Simulation summary

Ga2O3, Pt migration by the interstitial mechanism, β-phase, charge +2 / HSE06 (remark: this method missed its lab check) / ΔE_m ([0 1 0] direction) 1.46 eV
molybdenum disulfide, zinc hopping between interstitial positions, bulk 2H, charge state +2 / HSE06 (remark: this method missed its lab check) / migration barrier in the (0 0 1) plane 0.43 eV
AlAs, He migration by the interstitial mechanism, zinc-blende, charge 0 / RPA+ on r²SCAN's orbitals / migration energy for three-dimensional diffusion 0.74 eV
silicon carbide, platinum hopping between interstitial positions, 4H, charge state +2 / RPA+ on HSE06's orbitals (remark: this method missed its lab check) / migration barrier in the (0 0 1) plane 1.88 eV
zinc selenide, sodium hopping between interstitial positions, charge state +1 / HSE06 / migration barrier in all three dimensions 0.94 eV
HfO2, Sn migration by the interstitial mechanism, monoclinic, charge 0 / RPA+ on r²SCAN's orbitals (remark: this method missed its lab check) / ΔE_m ([1 0 1] direction) 2.26 eV
CaF2, In migration by the vacancy mechanism, fluorite-type, on Ca's site, paired with a vacancy of Ca, charge -1 / HSE06 (remark: this method missed its lab check) / migration energy for three-dimensional diffusion 2.29 eV
indium oxide [Ia3̄, no. 206], silver hopping between interstitial positions, bixbyite, charge state +1 / r2SCAN / migration barrier in all three dimensions 1.25 eV